DFT results

[r2SCAN+SOC] tetragonal FeCaPN (P4/nmm), Zr incorporated on the Ca sublattice, substituted fraction x = 1/8: average DOS within approximately ±0.4 eV of the Fermi level = 0.411 states/eV per atom
[r2SCAN] Sc2HfNiCu2Al3 (Ima2): average DOS within approximately ±0.4 eV of the Fermi level = 0.455 states/eV per atom, energy relative to the ordered Amm2 structure = -4.382 meV atom⁻¹
[PBEsol] InCuGa2O4 (C2/m), neutral In vacancy, 32-atom cell: average DOS within approximately ±0.4 eV of the Fermi level = 0.122 states/eV per atom
[HSEsol] monoclinic Zn8Ni4Y (C2/m), Co incorporated on the Ni sublattice, substituted fraction x = 1/8: average DOS within approximately ±0.4 eV of the Fermi level = 0.398 states/eV per atom
[rev-vdW-DF2] monoclinic Ti4GeSSe9 (Cm): average DOS within approximately ±0.4 eV of the Fermi level = 0.359 states/eV per atom
[LDA] trigonal B3P2Bi (P3m1), fixed B3P2Sb cell: average DOS within approximately ±0.4 eV of the Fermi level = 0.098 states/eV per atom
[PBEsol] Ba2Pd6BAs (R-3m), F substituting for B, 1 in 4: average DOS within approximately ±0.4 eV of the Fermi level = 0.476 states/eV per atom
[BEEF-vdW] SnSi4C (P3m1): average DOS within approximately ±0.4 eV of the Fermi level = 0.190 states/eV per atom
[HSE06] BaMg4Ge2Si (P4/mmm), neutral Ge vacancy, 32-atom cell: average DOS within approximately ±0.4 eV of the Fermi level = 0.115 states/eV per atom
[r2SCAN-L] W2Ni5Pt (P-4m2), far pair (remark: doubtful: the average over energy may be far from the value at the Fermi level itself, and can even change the other way): average DOS within approximately ±0.4 eV of the Fermi level = 0.403 states/eV per atom
[AM05] orthorhombic Al3W (Pmm2), Mn incorporated on the W sublattice, substituted fraction x = 1/8: average DOS within approximately ±0.4 eV of the Fermi level = 0.367 states/eV per atom, spin polarization around the Fermi energy = -4.17 %, net μ_spin per cell = 2.24 μ_B, largest single-site spin moment (m_max) = 2.269 μ_B
[SOGGA] monoclinic Al6N3As2Sb (Cm), fixed Ga6N3As2Sb cell: average DOS within approximately ±0.4 eV of the Fermi level = 0.119 states/eV per atom